Simulation summary

| Crystal | Symmetry | Method | Result | experiment |
|---|---|---|---|---|
| Sc$_{2}$TiPt$_{3}$ | Immm, #71 | DFT (r2SCAN) | shear modulus 53.3 GPa; Young's modulus 143 GPa; Poisson ratio 0.35; density 11.4 g/cm³; hydrostatic bulk modulus 155 GPa; universal anisotropy index 0.51 | - |
| LaNiSiN | P4/nmm, #129 | DFT (r2SCAN) | shear modulus 72.4 GPa; Young's modulus 187 GPa; Poisson ratio 0.29; density 6.53 g/cm³; hydrostatic bulk modulus 147 GPa; universal anisotropy index 0.10 | - |
| Zr3Ni4Ge4 | Immm | DFT (r2SCAN) | shear modulus 96 GPa; Young's modulus 242 GPa | - |
| Cr2Ni9Al | P4/mmm | DFT (r2SCAN) | shear modulus 102 GPa; Young's modulus 260 GPa; Poisson ratio 0.28; density 8.32 g/cm³; hydrostatic bulk modulus 193 GPa; universal anisotropy index 1.1 | - |
| filled skutterudite YbFe$_{4}$P$_{12}$ | - | DFT (r2SCAN) | shear modulus 127 GPa; Young's modulus 300 GPa; Poisson ratio 0.18; density 5.46 g/cm³; hydrostatic bulk modulus 159 GPa; universal anisotropy index 0.01 | bulk modulus = 167 GPa (filled skutterudite, high-pressure X-ray diffraction) |
| Rb$_{2}$Co(SeO$_{4}$)$_{2}$·6H$_{2}$O Tutton's salt | - | r²SCAN+U | shear modulus 9.1 GPa; Young's modulus 24.5 GPa; Poisson ratio 0.34; density 2.87 g/cm³; hydrostatic bulk modulus 25.8 GPa; universal anisotropy index 0.77 | - |
| NbRhIrZn | I$\bar{4}$m2, #119 | DFT (r2SCAN) | shear modulus 92.3 GPa; Young's modulus 246 GPa; Poisson ratio 0.33; density 12.8 g/cm³; hydrostatic bulk modulus 243 GPa; universal anisotropy index 1.0 | - |
| Gd2In3Sn3 | Pmmm | r²SCAN+rVV10 | shear modulus 25 GPa; Young's modulus 65 GPa | - |